Calculated properties

formula	space group	functional	result
TiSc2SiO7	Cm	MACE-MPA-0 (machine-learned potential)	volume of the conventional unit cell (22 atoms) 278.4 Å³
hexagonal delafossite CuScO2	-	MS0	volume of the conventional unit cell 103.7 Å³; number of atoms in the cell 8
CuNbWO6	R3	PBE	volume of the conventional unit cell (hexagonal axes) 331.7 Å³; number of atoms in the cell 27
Ta2Ti3Hg2O13	C2/c	r²SCAN+U	volume of the conventional unit cell 1001 Å³; number of formula units Z 4
GaSe	P-6m2	r²SCAN+D3(BJ)	volume of the conventional unit cell (Z = 4) 196.3 Å³; volume per atom 24.54 Å³
wurtzite AlSb	P63mc	PBEsol	volume of the conventional unit cell (4 atoms) 117.3 Å³; volume per atom 29.32 Å³
HfTa2V3C3	P3m1	optPBE-vdW	volume of the conventional unit cell 116.3 Å³; number of atoms in the cell 9
Tl2ZnSnS4	I-42m	r²SCAN+rVV10	volume of the conventional unit cell (16 atoms) 388.5 Å³
BSb	F-43m	vdW-DF3-opt2	volume of the conventional unit cell (Z = 4) 144.8 Å³; volume per atom 18.10 Å³
GaCuNi6	P4/mmm	r²SCAN	volume of the conventional unit cell (Z = 1) 87.20 Å³
CuPAs2	I-42d	r²SCAN	volume of the conventional unit cell (16 atoms) 320.8 Å³
ZnHgSeTe	R3m	PBE	volume of the conventional unit cell (hexagonal axes) 359.2 Å³; number of formula units Z 3; volume per atom 29.94 Å³